Calculated properties

Tc2Si (space group I4/mmm) was studied in PBEsol with the coupling to phonons, where its electronic heat capacity coefficient γ<sub>el</sub> equals 4.82 mJ/(mol K²).